Task: estimate the rev-vdW-DF2 result for hafnium zirconium vanadium selenide (HfZr$_2$VSe$_8$) (P2/m, monoclinic).
Answer: mean distance from the V site to its 6 nearest neighbours 2.563 Å